Simulation summary

A (101)-oriented surface of Ba40MoCBi15O15 [Cm, no. 8] was studied in r²SCAN+rVV10, where its E_surf equals 0.45 J/m^2. The (11-20) surface of RuTlF6 [R-3m] (15.5 Å film) was studied in DFT (PBEsol), where its E_surf equals 0.06 J/m^2. A (-111)-oriented surface of CsGe2Br5 [P1, no. 1] was studied in r²SCAN+rVV10, where its E_surf equals 0.18 J/m^2. A (210)-oriented surface of NbReSi [Pnma, no. 62] was studied in DFT (r2SCAN), where its E_surf equals 1.94 J/m^2. A (110)-oriented surface of PtSe [P4_2/mmc, no. 131] was studied in DFT (r2SCAN), where its E_surf equals 0.85 J/m^2. Within hybrid DFT (HSE06), a (101)-oriented surface of Nb4SiBi2 [I4/mcm, no. 140] (11.1 Å thick layer) (remark: doubtful: it includes the strain energy of another functional's geometry) is found to have an E_surf of 1.70 J/m^2. Within DFT (r2SCAN), the (10-10) surface of YNi2Al3 [P6/mmm] (ending in half a plane of Al over Ni) is found to have an E_surf of 1.77 J/m^2. Within DFT (r2SCAN), a (100)-oriented surface of Ag4Al7 [C2/m, no. 12] (9.1 Å thick layer) is found to have an E_surf of 0.90 J/m^2. Within r²SCAN+rVV10, the (30-1) surface of Co2Mn3SiO10(OH)2 [Pm] (remark: may be polar) is found to have an E_surf of 1.47 J/m^2. A (11-20)-oriented surface of hexagonal zinc selenide (top layer ZnSe, then ZnSe) was studied in DFT (r2SCAN), where its E_surf equals 0.37 J/m^2. When ZnSe (F-43m) is measured, the surface energy is 0.6 J/m² ((110) face, fracture energy, fracture experiments). A (0001)-oriented surface of Zr15WO9N16 [R3, no. 146] was studied in DFT (r2SCAN), where its E_surf equals 1.31 J/m^2. Within DFT (r2SCAN), a (010)-oriented surface of Li7Ge2 [Cmmm, no. 65] (top layer Ge, then Li) is found to have an E_surf of 0.76 J/m^2.